Simulation summary

Pt3TiSc2 [Immm, #71] by SevenNet-l3i5 (machine-learned potential) → lowest optical phonon at the zone centre (negative if imaginary) 36.91 cm⁻¹
YBiAs2O8 [I-4m2, #119], (100) surface plane, top layer 2 O, then YBiAs2O4, from the bulk band edges by r2SCAN → surface ionization energy 7.36 eV
ZnTiB2O6 [P21/c, #14], Al atom occupying a Ti lattice site by r²SCAN with HSE06 band edges (remark: further charges may be stable) → emission width at 300 K (electron capture at charge 0) 0.78 eV
Nb4InSiC2 [P-6m2], neutral Nb interstitial, 32-atom cell by r2SCAN → largest shift of a host atom 1.922 Å
Sc4C3 [I-43d, #220], p-type conduction by r²SCAN + spin-orbit coupling (remark: The undoped crystal's own electrons and holes change the coefficient by 10 μV/K or more up to 10¹⁸ per cm³ at 600 K and up to 10¹⁹ at 900 K, and the second set's often at heavier doping and lower temperature too. Those values hang on the gap, and on giving electrons and holes the same relaxation time. r2SCAN usually makes a gap too narrow. HSE06 gives these bands a gap of 1.01 eV) → Seebeck coefficient at 900 K (doping 1e+18 per cm³) 295 μV/K, Seebeck coefficient at 900 K (doping 1e+19 per cm³) 330 μV/K, Seebeck coefficient at 900 K (doping 1e+20 per cm³) 177 μV/K, Seebeck coefficient at 900 K (doping 1e+21 per cm³) 61 μV/K
CoSrSi3 [I4mm, #107] by r2SCAN → net moment 0.00 μB/atom
CaCu2O2 [I41/amd], element: Ca by PBEsol, harmonic → lowest optical phonon at Γ (negative if imaginary) by PBEsol 49 cm⁻¹, highest phonon at Γ without the LO shift by PBEsol 629 cm⁻¹, lowest phonon among the waves that double the cell (negative if imaginary) by PBEsol -76 cm⁻¹, most imaginary phonon (negative, or 0 if there is none) by PBEsol -76 cm⁻¹, top of the phonon spectrum by PBEsol 680 cm⁻¹
Ga2(HPO3)3·4H2O [P21, #4] by r2SCAN → gap slope with pressure 145 meV/GPa, theoretical gap slope with log volume -3.83 eV, theoretical least direct gap slope with log volume -3.75 eV, hydrostatic bulk modulus 26.5 GPa
CrAsO4 [Pnma], As 3d5/2 core level by r²SCAN+U → binding energy from the valence band top 43.91 eV
Al2Au4MgSr [R-3m, #166] by r2SCAN → absorption of a small sphere in water (400 to 700 nm) 18 μm²/μm³, absorption of a small sphere in water (700 to 1350 nm) 2.5 μm²/μm³
FrGaO2 [I-42d] by r2SCAN → mean electron mass 0.28 m_e
HgAsBr [P21/m, #11] by r²SCAN+rVV10 → electrons per atom (filled shells, Br 4p) 5.6, band centre from the valence band top (filled shells, Br 4p) -2.82 eV
CaGeF6 [R-3, #148] by r2SCAN → density 3.31 g/cm³, energy above competing phases -39 meV/atom, cohesive energy 4.68 eV/atom
AuCa2Sr [P4mm, #99], (110) surface plane, d_slab = 5.3 Å by r2SCAN → density of states within about 0.2 eV of the Fermi level 0.988 states/eV per atom
V2Hf2NaGe2O [P4/nmm, #129] by r2SCAN → density 8.22 g/cm³, energy above competing phases 95 meV/atom, cohesive energy 5.30 eV/atom, states at Fermi level 0.27 per eV per atom
LaRu2Al2B [P4/mmm] by r2SCAN → thermal pressure at 300 K (a) 2.8 MPa/K, thermal pressure at 300 K (b) 2.8 MPa/K, thermal pressure at 300 K (c) 2.9 MPa/K
PdTeO3 [P21/m, #11] by r²SCAN+rVV10 → lowest optical phonon at the zone centre (negative if imaginary) 87.93 cm⁻¹
TlSe2F9 [P-1, #2] by r²SCAN+rVV10 → mean Bader charge (Tl) 0.94 e, mean Bader charge (Se) 2.46 e, mean Bader charge (F) -0.65 e
C13H23ClO [P21, #4] by r²SCAN+rVV10 → field gradient Vzz (O) -17.5 ×10²¹ V/m², field gradient's asymmetry (O) 0.88, quadrupole coupling size (O) 10.8 MHz, highest NQR line (O) 2.91 MHz, field gradient Vzz (Cl) 31.4 ×10²¹ V/m², field gradient's asymmetry (Cl) 0.03
LaBi (100)/tetragonal HfO2 (001) stack by r²SCAN+rVV10 → shortest distance across 2.42 Å, interface dipole -0.26 eV
Sn3As4 [P-43m], holes by HSE06 + spin-orbit coupling → highest power factor over relaxation time (300 K) 29 ×10¹⁰ W/(m K² s), highest power factor over relaxation time (600 K) 64 ×10¹⁰ W/(m K² s), highest power factor over relaxation time (900 K) 100 ×10¹⁰ W/(m K² s)
Ca2Sr2P2O [I4/mmm, #139] by r2SCAN → lattice thermal conductivity along a at 300 K by the Boltzmann equation in r2SCAN 4.38 W/(m K), lattice thermal conductivity along b at 300 K by the Boltzmann equation in r2SCAN 4.38 W/(m K), lattice thermal conductivity along c at 300 K by the Boltzmann equation in r2SCAN 3.62 W/(m K), free path beyond which half of the heat is carried at 300 K by the Boltzmann equation in r2SCAN 44.1 nm, mean lattice thermal conductivity with one isotope of each element at 300 K by the Boltzmann equation in r2SCAN 4.15 W/(m K), share of the heat-carrying phonons' scattering that is by four-phonon collisions at 300 K by the Boltzmann equation in r2SCAN 8.2 %
Li3Rb3Sb2 [R-3m, #166] by r²SCAN+rVV10 → energy above hull 42 meV/atom, cohesive energy 2.22 eV/atom, density 3.03 g/cm³, formation energy with spin-orbit coupling -0.600 eV/atom
CsCl-type CsI by optB88-vdW → isotropic shear modulus 8.72 GPa, isotropic Young's modulus 21.7 GPa, isotropic Poisson's ratio 0.245, elastic constant C11 26.5 GPa, elastic constant C12 8.1 GPa, elastic constant C13 8.1 GPa; vs observed: shear modulus 7.1 GPa (cubic, polycrystal, 293 K), Young's modulus 18 GPa, Poisson's ratio 0.268 (CsCl structure, polycrystal, 298 K, Voigt-Reuss-Hill average of single-crystal constants, from single-crystal elastic constants), C11 24.46 GPa (CsCl type, single crystal, 298 K, adiabatic), C12 6.59 GPa (CsCl type, single crystal, 286 K)